r²SCAN, harmonic predicts that Nb2BaO6 (Pbam, No. 55) has an upper-to-lower edge frequency ratio of the lowest phonon band gap (r2SCAN, 1 if no gap) of 1, a DFT-r2SCAN zero point energy of 63.8 meV per atom and a vib. entropy (298 K, r2SCAN) of 194.4 J/(mol K).
r²SCAN+rVV10, harmonic predicts that AgSbTe (C2/m) has an upper-to-lower edge frequency ratio of the lowest phonon band gap (r2SCAN, 1 if no gap) of 1.08, a DFT-r2SCAN zero point energy of 17.3 meV per atom and a vib. entropy (298 K, r2SCAN) of 148.8 J/(mol K).
r²SCAN+rVV10, harmonic gives SnMo2O8 (C2/m) an upper-to-lower edge frequency ratio of the lowest phonon band gap (r2SCAN, 1 if no gap) of 1.04, a DFT-r2SCAN zero point energy of 74.3 meV per atom and a vib. entropy (298 K, r2SCAN) of 222 J/(mol K).
r²SCAN+rVV10, harmonic predicts that TiTe4 (P4/mcc, No. 124) has an upper-to-lower edge frequency ratio of the lowest phonon band gap (r2SCAN, 1 if no gap) of 1, a DFT-r2SCAN zero point energy of 22.9 meV per atom and a vib. entropy (298 K, r2SCAN) of 206.5 J/(mol K).
r²SCAN, harmonic predicts that In5CuCa (P4/mmm, No. 123) has an upper-to-lower edge frequency ratio of the lowest phonon band gap (r2SCAN, 1 if no gap) of 1.19, a DFT-r2SCAN zero point energy of 19.1 meV per atom and a vib. entropy (298 K, r2SCAN) of 318.5 J/(mol K).
r²SCAN+rVV10, harmonic gives Ba2Cs2SbP (Cmm2, No. 35) (element: Ba) an upper-to-lower edge frequency ratio of the lowest phonon band gap (r2SCAN, 1 if no gap) of 1.19, a DFT-r2SCAN zero point energy of 14.9 meV per atom, a vib. entropy (298 K, r2SCAN) of 327.6 J/(mol K), an average vibrational frequency of Ba (r2SCAN) of 78 1/cm and a barium mean force constant ⟨F⟩ calculated with r2SCAN of 60 N/m.
r²SCAN, harmonic predicts that BiCa2F (P2_1/c, No. 14) has an upper-to-lower edge frequency ratio of the lowest phonon band gap (r2SCAN, 1 if no gap) of 1, a DFT-r2SCAN zero point energy of 31.2 meV per atom and a vib. entropy (298 K, r2SCAN) of 144.4 J/(mol K).
r²SCAN, harmonic gives Ca2Na5N (R-3m, No. 166) an upper-to-lower edge frequency ratio of the lowest phonon band gap (r2SCAN, 1 if no gap) of 1, a DFT-r2SCAN zero point energy of 27.9 meV per atom and a vib. entropy (298 K, r2SCAN) of 305.6 J/(mol K).
r²SCAN, harmonic gives Zr6Y2SrN9 (C2/m, No. 12) (element: Sr) an upper-to-lower edge frequency ratio of the lowest phonon band gap (r2SCAN, 1 if no gap) of 1.36, a DFT-r2SCAN zero point energy of 59.6 meV per atom, a vib. entropy (298 K, r2SCAN) of 355 J/(mol K), an average vibrational frequency of Sr (r2SCAN) of 189 1/cm, a strontium mean force constant ⟨F⟩ calculated with r2SCAN of 201 N/m and a single-axis r.m.s. atomic displacement √⟨u²⟩ of Sr at T = 0 K (r2SCAN meta-GGA) of 0.0333 Å.
r²SCAN, harmonic predicts that TaCsTeO6 (P4_122, No. 91) (element: Cs) has an upper-to-lower edge frequency ratio of the lowest phonon band gap (r2SCAN, 1 if no gap) of 1.03, a DFT-r2SCAN zero point energy of 66.6 meV per atom, a vib. entropy (298 K, r2SCAN) of 201.6 J/(mol K), an average vibrational frequency of Cs (r2SCAN) of 54 1/cm, a cesium mean force constant ⟨F⟩ calculated with r2SCAN of 26 N/m and a single-axis r.m.s. atomic displacement √⟨u²⟩ of Cs at T = 0 K (r2SCAN meta-GGA) of 0.0492 Å.
r²SCAN, harmonic predicts that ZnO (F-43m, No. 216) has an upper-to-lower edge frequency ratio of the lowest phonon band gap (r2SCAN, 1 if no gap) of 1.47, a DFT-r2SCAN zero point energy of 59.3 meV per atom and a vib. entropy (298 K, r2SCAN) of 44.2 J/(mol K). Measurements on ZnO (zincite, P63mc) find a standard entropy of 43.9 J/(mol K) (298 K).
r²SCAN, harmonic predicts that Pt2Ni3Fe3 (Pmmm, No. 47) has an upper-to-lower edge frequency ratio of the lowest phonon band gap (r2SCAN, 1 if no gap) of 1, a DFT-r2SCAN zero point energy of 33.3 meV per atom and a vib. entropy (298 K, r2SCAN) of 248.0 J/(mol K).
r²SCAN, harmonic predicts that Li2AcPd3 (P6/mmm) has an upper-to-lower edge frequency ratio of the lowest phonon band gap (r2SCAN, 1 if no gap) of 1.84, a DFT-r2SCAN zero point energy of 35.5 meV per atom and a vib. entropy (298 K, r2SCAN) of 221.4 J/(mol K).
r²SCAN, harmonic predicts that Sn2Ho2O7 pyrochlore (element: Ho) has an upper-to-lower edge frequency ratio of the lowest phonon band gap (r2SCAN, 1 if no gap) of 1.04, a DFT-r2SCAN zero point energy of 64.0 meV per atom, a vib. entropy (298 K, r2SCAN) of 230 J/(mol K), an average vibrational frequency of Ho (r2SCAN) of 119 1/cm, a holmium mean force constant ⟨F⟩ calculated with r2SCAN of 181 N/m and a single-axis r.m.s. atomic displacement √⟨u²⟩ of Ho at T = 0 K (r2SCAN meta-GGA) of 0.0324 Å.
r²SCAN, harmonic predicts that Ba3SiO5 (I4/mcm, No. 140) has an upper-to-lower edge frequency ratio of the lowest phonon band gap (r2SCAN, 1 if no gap) of 1.16, a DFT-r2SCAN zero point energy of 57.2 meV per atom and a vib. entropy (298 K, r2SCAN) of 248.4 J/(mol K).
r²SCAN, harmonic gives YAgSb2 (P4/nmm) an upper-to-lower edge frequency ratio of the lowest phonon band gap (r2SCAN, 1 if no gap) of 1, a DFT-r2SCAN zero point energy of 19.8 meV per atom and a vib. entropy (298 K, r2SCAN) of 173.6 J/(mol K).
r²SCAN, harmonic gives CaAlO4B (Ccc2, No. 37) an upper-to-lower edge frequency ratio of the lowest phonon band gap (r2SCAN, 1 if no gap) of 1.09, a DFT-r2SCAN zero point energy of 96.0 meV per atom and a vib. entropy (298 K, r2SCAN) of 108.5 J/(mol K).
r²SCAN, harmonic predicts that InHgAsSe (R3m, No. 160) has an upper-to-lower edge frequency ratio of the lowest phonon band gap (r2SCAN, 1 if no gap) of 1.11, a DFT-r2SCAN zero point energy of 22.6 meV per atom and a vib. entropy (298 K, r2SCAN) of 180.4 J/(mol K).
r²SCAN+rVV10, harmonic predicts that Ti2Ge (P-62m, No. 189) has an upper-to-lower edge frequency ratio of the lowest phonon band gap (r2SCAN, 1 if no gap) of 1.05, a DFT-r2SCAN zero point energy of 41.4 meV per atom and a vib. entropy (298 K, r2SCAN) of 77.7 J/(mol K).
r²SCAN+rVV10, harmonic gives SnTb5Te5 (Cm, No. 8) (element: Te) an upper-to-lower edge frequency ratio of the lowest phonon band gap (r2SCAN, 1 if no gap) of 1.05, a DFT-r2SCAN zero point energy of 19.3 meV per atom, a vib. entropy (298 K, r2SCAN) of 490 J/(mol K), an average vibrational frequency of Te (r2SCAN) of 109 1/cm, a tellurium mean force constant ⟨F⟩ calculated with r2SCAN of 98 N/m and a single-axis r.m.s. atomic displacement √⟨u²⟩ of Te at T = 0 K (r2SCAN meta-GGA) of 0.038 Å.
r²SCAN+rVV10, harmonic gives LaSI (Pbca, No. 61) an upper-to-lower edge frequency ratio of the lowest phonon band gap (r2SCAN, 1 if no gap) of 1.12, a DFT-r2SCAN zero point energy of 24.8 meV per atom and a vib. entropy (298 K, r2SCAN) of 123.6 J/(mol K).
r²SCAN, harmonic gives NiPrSbO6 (P312, No. 149) (element: Ni) an upper-to-lower edge frequency ratio of the lowest phonon band gap (r2SCAN, 1 if no gap) of 1.04, a DFT-r2SCAN zero point energy of 72.5 meV per atom, a vib. entropy (298 K, r2SCAN) of 162.9 J/(mol K), an average vibrational frequency of Ni (r2SCAN) of 369 1/cm, a nickel mean force constant ⟨F⟩ calculated with r2SCAN of 571 N/m and a single-axis r.m.s. atomic displacement √⟨u²⟩ of Ni at T = 0 K (r2SCAN meta-GGA) of 0.0335 Å.
r²SCAN, harmonic gives Sr23SiO24 (Pm, No. 6) an upper-to-lower edge frequency ratio of the lowest phonon band gap (r2SCAN, 1 if no gap) of 1.06, a DFT-r2SCAN zero point energy of 42.6 meV per atom and a vib. entropy (298 K, r2SCAN) of 1315 J/(mol K).
r²SCAN, harmonic predicts that Y5AsS4 (I4/m, No. 87) (element: Y) has an upper-to-lower edge frequency ratio of the lowest phonon band gap (r2SCAN, 1 if no gap) of 1.19, a DFT-r2SCAN zero point energy of 34.5 meV per atom, a vib. entropy (298 K, r2SCAN) of 312 J/(mol K), an average vibrational frequency of Y (r2SCAN) of 131 1/cm, an yttrium mean force constant ⟨F⟩ calculated with r2SCAN of 105 N/m and a single-axis r.m.s. atomic displacement √⟨u²⟩ of Y at T = 0 K (r2SCAN meta-GGA) of 0.0404 Å.
r²SCAN, harmonic predicts that Hf2V3Re (P63/mmc) has an upper-to-lower edge frequency ratio of the lowest phonon band gap (r2SCAN, 1 if no gap) of 1, a DFT-r2SCAN zero point energy of 32.3 meV per atom and a vib. entropy (298 K, r2SCAN) of 192.6 J/(mol K).
r²SCAN+rVV10, harmonic gives BaSn3S4 (Pm) an upper-to-lower edge frequency ratio of the lowest phonon band gap (r2SCAN, 1 if no gap) of 1.07, a DFT-r2SCAN zero point energy of 27.4 meV per atom and a vib. entropy (298 K, r2SCAN) of 308.8 J/(mol K).
r²SCAN, harmonic predicts that Y2Pt3Ge5 (Ibam) (element: Y) has an upper-to-lower edge frequency ratio of the lowest phonon band gap (r2SCAN, 1 if no gap) of 1.08, a DFT-r2SCAN zero point energy of 26.1 meV per atom, a vib. entropy (298 K, r2SCAN) of 384 J/(mol K), an average vibrational frequency of Y (r2SCAN) of 111 1/cm and an yttrium mean force constant ⟨F⟩ calculated with r2SCAN of 70 N/m.
r²SCAN, harmonic predicts that GaGd3O (Pm-3m, No. 221) has an upper-to-lower edge frequency ratio of the lowest phonon band gap (r2SCAN, 1 if no gap) of 2, a DFT-r2SCAN zero point energy of 29.2 meV per atom and a vib. entropy (298 K, r2SCAN) of 195.5 J/(mol K).
r²SCAN+rVV10, harmonic gives Sn2Te5 (C2/m, No. 12) an upper-to-lower edge frequency ratio of the lowest phonon band gap (r2SCAN, 1 if no gap) of 1.05, a DFT-r2SCAN zero point energy of 16.6 meV per atom and a vib. entropy (298 K, r2SCAN) of 351.4 J/(mol K).
r²SCAN, harmonic predicts that CaRh2O4 (Pnma) has an upper-to-lower edge frequency ratio of the lowest phonon band gap (r2SCAN, 1 if no gap) of 1.15, a DFT-r2SCAN zero point energy of 70.0 meV per atom and a vib. entropy (298 K, r2SCAN) of 116.9 J/(mol K).
r²SCAN, harmonic gives Ag4Cd3Al (P4/mmm) an upper-to-lower edge frequency ratio of the lowest phonon band gap (r2SCAN, 1 if no gap) of 1.29, a DFT-r2SCAN zero point energy of 20.1 meV per atom and a vib. entropy (298 K, r2SCAN) of 357.6 J/(mol K).
r²SCAN, harmonic gives Ti3O4 (I4/mmm, No. 139) an upper-to-lower edge frequency ratio of the lowest phonon band gap (r2SCAN, 1 if no gap) of 1.15, a DFT-r2SCAN zero point energy of 68.9 meV per atom and a vib. entropy (298 K, r2SCAN) of 114.8 J/(mol K).